Computed values

Calculations on TaRu4Al3 (Im-3m, no. 229) (compare: mixture) with LDA yield a volume in LDA of 13.48 Å³ per atom and a formation energy in LDA of -0.669 eV per atom.